DFT results

| crystal | space group | method | optical absorption per unit volume of a small spherical particle in water between 400 and 700 nm [μm²/μm³] | optical absorption per unit volume of a small spherical particle in water between 700 and 1350 nm [μm²/μm³] |
|---|---|---|---|---|
| PtCuZn4 | C2/m | r2SCAN meta-GGA | 20 | 2.3 |
| Ru2AgZn9 | P4/mmm | r2SCAN meta-GGA | 15 | 4.6 |
| SrCa2MgNi | P4/mmm | r2SCAN meta-GGA | 38 | 8.1 |
| Ba2Ir2As2N | P-1 | r2SCAN meta-GGA | 17 | 8.2 |
| MgPtAu4 | C2/c | r2SCAN meta-GGA | 23 | 4.9 |
| SrPdAl9 | P63/mmc | r2SCAN meta-GGA | 8.0 | 2.9 |
| BaRu2Ge2B | P4/mmm | r2SCAN meta-GGA | 17 | 5.8 |
| Pr2CBr | P63/mmc | r2SCAN meta-GGA | 12 | 12 |
| Ca2Zn3Ge | Pmc21 | r2SCAN meta-GGA | 15 | 5.2 |
| TbRuB2 | Pnma | r2SCAN meta-GGA | 13 | 4.5 |
| Sr2GaBi4 | I4/mmm | r²SCAN+rVV10 | 18 | 2.9 |
| Rh3Ir4Pt2 | C2/m | r2SCAN meta-GGA | 7.0 | 1.6 |